Calculations on substitutional dysprosium on the silver site in Ag2GaAlO4 (silver gallium aluminum oxide) (P-3m1, #164) (in equilibrium with the phases into which the crystal would decompose) with r²SCAN with HSE06 band edges (remark: further charges may be stable) yield a formation energy in the +2 charge state with the Fermi level at the valence band maximum of 2.66 eV, a formation energy in the +1 charge state with the Fermi level at the valence band maximum of 4.65 eV and a formation energy in the 0 charge state with the Fermi level at the valence band maximum of 7.00 eV.

Calculations on Ag2CdSnSeSTe2 (Cm, no. 8) with GGA-PBEsol yield a min. optical phonon freq. at Γ (imag. as negative) of 24.67 1/cm.

Calculations on zirconium disulphide (R-3m, no. 166) with PBEsol on HSE06 bands + SOC yield a directionally averaged electron mobility at room temperature of 38.81 cm² V⁻¹ s⁻¹, an electron mobility (⊥ c, 300 K) of 47.30 cm² V⁻¹ s⁻¹, an electron mobility (∥ c, 300 K) of 21.83 cm² V⁻¹ s⁻¹, a μ_n (∥ strain plane, avg., 300 K) of 47.30 cm² V⁻¹ s⁻¹, a 300 K electron mobility, perpendicular to the plane of strain of 21.83 cm² V⁻¹ s⁻¹ and a Tr(μ_h)/3 at room temperature of 23.22 cm² V⁻¹ s⁻¹. In the lab, ZrS2 (C6 (CdI2 type), P-3m1) shows an electron mobility of 4.3 cm²/(V s) (single crystal, 1.1e+18 carriers per cm³, in the basal plane, 298 K, Hall mobility, n-type).

Calculations on n-type conduction in La2MgZnS5 (Cmc2_1, no. 36) with r²SCAN + SOC yield a Seebeck coefficient (1e+18 cm⁻³ doping, 300 K) of -462 uV/K, a Seebeck coefficient (1e+19 cm⁻³ doping, 300 K) of -267 uV/K, a Seebeck coefficient (1e+20 cm⁻³ doping, 300 K) of -100 uV/K and a Seebeck coefficient (1e+21 cm⁻³ doping, 300 K) of -19 uV/K.

With r2SCAN meta-GGA, we obtain for Ca3Ti3Cu4 (Cmmm, no. 65) a calculated density of 4.09 g/cm³, an energy relative to competing phases of 56 meV per atom, a crystal binding energy relative to isolated atoms of 3.64 eV per atom and a D(E_F) of 0.72 per eV per atom.

Calculations on RbCsPdC2 (P3m1, no. 156) with PET-OMAD-S (machine-learned potential) yield a Hill shear modulus of 14.50 GPa, an isotropic Young's modulus in the Voigt–Reuss–Hill (VRH) scheme of 37.86 GPa, an elastic tensor component C11 of 32.44 GPa, an elastic tensor component C12 of 16.74 GPa, an elastic tensor component C13 of 12.05 GPa and an elastic tensor component C33 of 222.0 GPa.

With r²SCAN + SOC, we obtain for n-type conduction in HgInPSe (R3m, no. 160) (remark: The undoped crystal's own electrons and holes change the coefficient by 10 μV/K or more up to 10¹⁸ per cm³ at 600 K and up to 10¹⁸ at 900 K, and the second set's often at heavier doping and lower temperature too. Those values hang on the gap, and on giving electrons and holes the same relaxation time. r2SCAN usually makes a gap too narrow. HSE06 gives these bands a gap of 0.55 eV) a Seebeck coefficient (1e+18 cm⁻³ doping, 300 K) of -111 uV/K and a Seebeck coefficient (1e+19 cm⁻³ doping, 300 K) of -41 uV/K.

With G0W0+BSE, we obtain for K4HF3 (Pm-3m, no. 221) an exciton binding energy (lowest direct state) of 1.770 eV, an E_opt (first bright exciton) of 6.522 eV and a n_BSE(589 nm) of 1.493.

With r2SCAN meta-GGA, we obtain for La2Rh4AuSn3 (P-4m2, no. 115) an orbital-resolved DOS at E_F for La 5d (eV⁻¹ per La atom) of 0.56, an orbital-resolved DOS at E_F for La 4f (eV⁻¹ per La atom) of 0.084, an orbital-resolved DOS at E_F for Rh 4d (eV⁻¹ per Rh atom) of 0.46, an orbital-resolved DOS at E_F for Au 5d (eV⁻¹ per Au atom) of 0.13, an orbital-resolved DOS at E_F for Sn 5s (eV⁻¹ per Sn atom) of 0.062 and an orbital-resolved DOS at E_F for Sn 5p (eV⁻¹ per Sn atom) of 0.37.

Calculations on SnTaNbO6 (Cm, no. 8) with r²SCAN+rVV10 yield an E_above_hull of 104 meV per atom, a crystal binding energy relative to isolated atoms of 6.57 eV per atom, a calculated density of 6.22 g/cm³ and an energy of formation including the spin-orbit interaction of -2.605 eV per atom.

With HISS+SOC, we obtain for Rb2NaTa3O9 (P-3m1, no. 164) (same cell size and shape as K2NaTa3O9) a calculated energy gap of 4.3 eV.

With r2SCAN meta-GGA, we obtain for Ti2TaC3 (Pnma, no. 62) a shear modulus of 221 GPa, a Young's modulus E of 529 GPa, a Poisson's coefficient ν of 0.20, a calculated density of 8.25 g/cm³, a bulk modulus of elasticity of 291 GPa and a universal elastic anisotropy (A_U) of 0.02.

Calculations on Y3MgFe8 (R3m, no. 160) with r2SCAN meta-GGA yield an average QTAIM charge of Y of 1.42 e, an average QTAIM charge of Mg of 1.49 e and an average QTAIM charge of Fe of -0.72 e.

With HSE06 hybrid DFT, we obtain for Ta2BP (P6_3/mmc, no. 194) a ΔH_f of -1.0 eV per atom.

With r2SCAN meta-GGA, we obtain for CaSc4Ni5 (P4/mmm, no. 123) an ε_2^inter(0.5 eV) of 82, an ε_2^inter(0.75 eV) of 33, an ε_2^inter(1 eV) of 20, an ε_2^inter(1.25 eV) of 12, an ε_2^inter(1.5 eV) of 8.7 and an ε_2^inter(2 eV) of 7.0.

With r2SCAN meta-GGA, we obtain for ScZrOs2 (P4/mmm) an atomic volume of 17 Å³ per atom.